[r2SCAN] In3 Sn3 Y10 (P-62m, hexagonal): EFG tensor eigenvalue Vzz for In = 13.7 ×10²¹ V/m², In-site field-gradient asymmetry parameter = 0.10, In NQCC (absolute value) = 255 MHz, highest pure quadrupole resonance frequency of indium = 42.5 MHz, EFG tensor eigenvalue Vzz for Sn = 12.0 ×10²¹ V/m², Sn-site field-gradient asymmetry parameter = 0.12
[r2SCAN] Ba1 Sn4 (Cmcm, orthorhombic): EFG tensor eigenvalue Vzz for Ba = -0.61 ×10²¹ V/m², Ba-site field-gradient asymmetry parameter = 0.03, Ba NQCC (absolute value) = 3.49 MHz, highest pure quadrupole resonance frequency of barium = 1.74 MHz
[r2SCAN] Ag1 Ca1 P1 (P-62m, hexagonal): EFG tensor eigenvalue Vzz for Ca = 0.98 ×10²¹ V/m², Ca-site field-gradient asymmetry parameter = 0.33, Ca NQCC (absolute value) = 0.970 MHz, highest pure quadrupole resonance frequency of calcium = 0.206 MHz, EFG tensor eigenvalue Vzz for Ag = 3.37 ×10²¹ V/m²
[r2SCAN+rVV10] Cs2 Rb1 Sb2 Sn1 (Ibam, orthorhombic): EFG tensor eigenvalue Vzz for Cs = 6.78 ×10²¹ V/m², Cs-site field-gradient asymmetry parameter = 0.99, Cs NQCC (absolute value) = 0.562 MHz, highest pure quadrupole resonance frequency of cesium = 0.108 MHz, EFG tensor eigenvalue Vzz for Rb = -5.75 ×10²¹ V/m², Rb-site field-gradient asymmetry parameter = 0.30